Within MACE-MPA-0 (machine-learned potential), Ti4CoHg [P4/mmm] is found to have a bulk modulus B of 128 GPa.

orthorhombic IrRh2Co2Pt3 [Fmmm] was studied in MACE-MPA-0 (machine-learned potential), where its bulk modulus B equals 263 GPa.

HfTi2TaN4 [P2/m] was studied in r²SCAN, where its bulk modulus B equals 295 GPa.

orthorhombic BaMnF4 [Cmc2_1] was studied in r2SCAN0, where its bulk modulus B equals 60 GPa.

trigonal LuY5Cu6Ge6 [P31m] was studied in r2SCAN+rVV10, where its bulk modulus B equals 92 GPa.

tetragonal CoMnTe2 [P-4m2] was studied in r2SCAN+rVV10, where its bulk modulus B equals 20 GPa.

Nb2BS [P63/mmc] was studied in r²SCAN, where its bulk modulus B equals 191 GPa.

orthorhombic Sc3PtGaAl2Ge2 [Amm2] was studied in r²SCAN, where its bulk modulus B equals 112 GPa.